Calculated properties

Crystal  Case  Functional  Trap depth of the deepest defect level, relative to the nearest band edge [eV]
beta-InSe  cadmium interstitial  r2SCAN+rVV10, against HSE06's band edges  0.31